{"formula": "rhombohedral MoSeTe", "sg": "R3m", "xc": "SevenNet-0+D3(BJ) (machine-learned potential)", "volume of the conventional unit cell (hexagonal axes, 9 atoms) [Å³]": 201.4}